Simulation summary

| formula | symmetry | theory | σ_abs/V for a small spherical nanoparticle in water at λ = 400–700 nm [μm²/μm³] | σ_abs/V for a small spherical nanoparticle in water at λ = 700–1350 nm [μm²/μm³] |
|---|---|---|---|---|
| Nb12GaSn3 | Pmmm | r²SCAN | 11 | 4.3 |
| Sr2Pd3AgSb4 | P-4m2 | r²SCAN | 27 | 6.5 |
| Zr5HgIn4 | P4/mmm | r²SCAN | 14 | 7.2 |
| Mg2CuSi | Amm2 | r²SCAN | 10 | 5.8 |